First-principles data

Within r²SCAN+DMFT at 600 K with a fixed double counting, La8CoNi2 (space group Pbcm) (double counting: fixed, bands: r2scan, kelvin: 600) is found to have a magnetic ions' share of the states at the poorer edge of the gap by DMFT, taken as 0 if there is no gap or a wide band sets it of 0.00 % and an electronic heat capacity coefficient by DMFT of 23.6 mJ/(mol K²).
AlTa4SiC2 (space group P-6m2, #187) was studied in r2SCAN meta-GGA, where its energy above hull equals 65 meV/atom, its cohesive energy equals 7.48 eV/atom, its states at Fermi level equals 0.28 per eV per atom, its unenhanced Sommerfeld coefficient equals 5.28 mJ/(mol K²), its density equals 11.92 g/cm³ and its formation energy with spin-orbit coupling equals -0.570 eV/atom.
Within r2SCAN meta-GGA, Co3Y2Si (space group R-3m, #166) is found to have an energy above hull of 119 meV/atom, a cohesive energy of 4.82 eV/atom, a states at Fermi level of 0.43 per eV per atom, an unenhanced Sommerfeld coefficient of 6.12 mJ/(mol K²) and a density of 6.78 g/cm³.
Within r2SCAN meta-GGA, ZnCaO2 (space group Pna2_1, #33) is found to have a vibrational entropy (50 K) of 7.6 J/(mol K), a vibrational entropy (100 K) of 24.8 J/(mol K), a vibrational entropy (200 K) of 60.4 J/(mol K), a vibrational entropy (298 K) of 90.4 J/(mol K), a vibrational entropy (600 K) of 152.8 J/(mol K) and a vibrational entropy (1000 K) of 202.0 J/(mol K).
Within r2SCAN meta-GGA, NiSn with 5 of 10 Ni atoms replaced by Zn and 4 of 10 Sn atoms by In is found to have a volume change on forming from the elements of -4.30 %, a heat of formation of -0.153 eV/atom and an energy above competing phases of 0.016 eV/atom.
Within PBEsol+DMFT, Cd3Nb4 (space group I4/mmm, #139) is found to have an electronic heat capacity coefficient γ of 23.485 mJ/(mol K²).
Ni5Co3 (space group P4/mmm, #123) was studied in PBEsol+DMFT, where its electronic heat capacity coefficient γ equals 169.20 mJ/(mol K²).
Nb2BN (space group Cmcm, #63) was studied in r2SCAN meta-GGA, where its vibrational entropy (50 K) equals 2.0 J/(mol K), its vibrational entropy (100 K) equals 12.8 J/(mol K), its vibrational entropy (200 K) equals 41.6 J/(mol K), its vibrational entropy (298 K) equals 68.0 J/(mol K), its vibrational entropy (600 K) equals 126.8 J/(mol K) and its vibrational entropy (1000 K) equals 175.2 J/(mol K).